Calculated properties

Crystal; Symmetry; Method; Result
Na4Tl15Te20; I4; DFT-r2SCAN; "cell volume V 2648 Å³; number of formula units Z 2; volume per atom 33.95 Å³"
SiGe7; P-43m; PET-OMAD-S (machine-learned potential); "cell volume V 179.0 Å³; number of atoms in the cell 8; volume per atom 22.37 Å³"
Mg2STe; P3m1; DFT-HSE06; "cell volume V 333.3 Å³; number of formula units Z 3"
Be2Zn2CdSSe4; Imm2; DFT-PBEsol; cell volume V (Z = 2) 409.1 Å³